Computed values

Task: estimate the DFT (PBEsol) result for Cs₃KRb₂Se₆ [Imm2, #44].
Answer: electron band mass 0.68 m_0

Q: What does r2SCAN meta-GGA give for the (001) surface of Na13Pb2 [P-1]?
A: The surface energy σ is 0.27 J/m2.

Q: What does r2SCAN-L give for Mg2NiAg [Fm-3m]?
A: The mean atomic volume is 15.9 Å³ per atom.

Q: What does r2SCAN+rVV10 give for Ag₃PdBr₆Cl₂ [C2/m, #12]?
A: The Ag 4d contribution to N(EF) in states per eV per Ag atom is 0.71, the Pd 4d contribution to N(EF) in states per eV per Pd atom is 0.13, the Br 4p contribution to N(EF) in states per eV per Br atom is 0.58 and the Cl 3p contribution to N(EF) in states per eV per Cl atom is 0.41.

Q: What does r2SCAN meta-GGA give for AgZn₄Al [F4̄3m, #216]?
A: The Ag 4d contribution to N(EF) in states per eV per Ag atom is 0.044, the Zn 3d contribution to N(EF) in states per eV per Zn atom is 0.008 and the Al 3p contribution to N(EF) in states per eV per Al atom is 0.24.

Q: What does PBEsol+DMFT give for Sr₂FeTaO₆ [P4/mmm, #123] (+1% biaxial strain in the (001) plane)?
A: The long-time d-shell moment in the paramagnet (maximum over sites) is 4.621 μ_B and the largest instantaneous d-shell magnetic moment is 4.658 μ_B.

Q: What does r2SCAN meta-GGA give for Ti2InGa [P4/mmm]?
A: The CIE 1976 lightness is 75, the a* (CIELAB colour) is -1, the CIELAB b* is 3 and the chroma in the CIE L*a*b* colour space is 3.

Task: estimate the r2SCAN meta-GGA result for TiNi₁₅Ge₄ [P4/mmm, #123].
Answer: optical reflectivity R at 450 nm 58 %, optical reflectivity R at 550 nm 65 %, optical reflectivity R at 633 nm 69 % and optical reflectivity R at 650 nm 70 %

Q: What does r2SCAN meta-GGA give for Pd₅Pt₂Ga₃ [C2/m, #12]?
A: The Im ε_inter at ħω = 0.5 eV is 63, the Im ε_inter at ħω = 0.75 eV is 56, the Im ε_inter at ħω = 1 eV is 49, the Im ε_inter at ħω = 1.25 eV is 38, the Im ε_inter at ħω = 1.5 eV is 32 and the Im ε_inter at ħω = 2 eV is 22.

Task: estimate the r2SCAN meta-GGA result for Mn₄SnS₈ [R3̄m, #166].
Answer: DOS at EF with SOC 0.45 per eV per atom

Q: What does r2SCAN+rVV10 give for LiCaAcSe₃ [P2₁/m, #11]?
A: The formation energy relative to the convex hull is 41 meV atom⁻¹, the atomisation energy per atom is 4.72 eV atom⁻¹, the D_calc is 5.30 g/cc and the ΔEf with SOC is -2.083 eV atom⁻¹.

Q: What does r2SCAN+rVV10 give for Rb2MgCl4 [I4/mmm]?
A: The magnitude of the Mg quadrupole coupling constant is 1.93 MHz and the position of the highest-frequency peak in the magnesium NQR spectrum is 0.579 MHz.

Q: What does r2SCAN+SOC give for In₃AuAl₃Ge₂ [P6̄2m, #189] (+2.4% biaxial strain in the (10-10) plane, other dimensions held)?
A: The density of states within about 0.2 eV of the Fermi energy is 0.360 states/eV per atom.

Task: estimate the HSE06 + SOC result for hole carriers in Rb₄Mg₃H₁₀ [Cmce, #64].
Answer: thermopower at 900 K for a doping level of 1e+18 cm⁻³ 760 μV K⁻¹, thermopower at 900 K for a doping level of 1e+19 cm⁻³ 561 μV K⁻¹, thermopower at 900 K for a doping level of 1e+20 cm⁻³ 364 μV K⁻¹ and thermopower at 900 K for a doping level of 1e+21 cm⁻³ 171 μV K⁻¹

Task: estimate the PET-OMat-S+D3(BJ) (machine-learned potential) result for Mg2HgZn2Se5 [I-4m2].
Answer: ΔHf -0.77 eV atom⁻¹

Task: estimate the r2SCAN+U result for MnNbO₄ [C2/m, #12] (at 300 K).
Answer: median phonon MFP for thermal transport 35 nm, median group velocity vg of the heat carriers 3.0 km s⁻¹ and median phonon lifetime (heat-carrying modes) 9.9 ps